Simulation summary

When a Mn dopant on a Pb site in pyrite-type lead dioxide (1 of 8 replaced) is calculated with r²SCAN, the lattice parameter a is 5.283 Å, the avg. dopant–NN distance (6 neighbors) is 1.959 Å and the volume change per atom is -4.602 %.